DFT results

At the DFT-r2SCAN level, InMnSb2 (I-42d, #122) shows a unit cell volume of 517.3 Å³, a number of atoms in the cell of 16 and a volume per atom of 32.33 Å³. According to r²SCAN+rVV10, Co4Cr3Zn (R-3m, #166) has a unit cell volume (hexagonal axes, 24 atoms) of 268.1 Å³ and a volume per atom of 11.17 Å³. According to PBE+U, CrGeMg2O5 (P4/nmm, #129) has a unit cell volume of 213.3 Å³ and a number of formula units Z of 2. According to DFT-PBE, B2Co4LaSi2 (P-4, #81) has a unit cell volume (Z = 2) of 232.4 Å³ and a volume per atom of 12.91 Å³. At the DFT-PBEsol level, Ca2SnO4 (Imma) shows a unit cell volume of 406.7 Å³ and a number of atoms in the cell of 28. According to DFT-PBE, CdHg3Te4 (Cm, #8) has a unit cell volume of 593.1 Å³ and a number of formula units Z of 2. According to DFT-PBEsol, SC16 gallium arsenide (Pa-3, #205) has a unit cell volume (Z = 8) of 332.4 Å³. At the DFT-HSE06 level, C2MgN4Zn (R-3m, #166) shows a unit cell volume (hexagonal axes) of 260.2 Å³, a number of formula units Z of 3 and a volume per atom of 10.84 Å³. At the HSE06+D3 level, In7GaAs8 (P-4m2) shows a unit cell volume of 425.8 Å³ and a number of formula units Z of 1. According to MS-B86bl, CuGaLaMg (F-43m, #216) has a unit cell volume of 342.4 Å³ and a number of formula units Z of 4. At the MACE-MPA-0 (machine-learned potential) level, BaLa2O6Zr (P21/c, #14) shows a unit cell volume of 349.0 Å³, a number of formula units Z of 2 and a volume per atom of 17.45 Å³. According to r²SCAN+U+rVV10, Cu2O4Y (C2/c, #15) has a unit cell volume (Z = 4) of 301.6 Å³.